vdW-DF-cx gives SrZn<sub>2</sub>F<sub>6</sub> (C2/m) a volume of the conventional unit cell of 264.7 Å³ and a number of atoms in the cell of 18.

optB88-vdW predicts that diamond cubic Si (Fd-3m) has a volume of the conventional unit cell (8 atoms) of 163.6 Å³.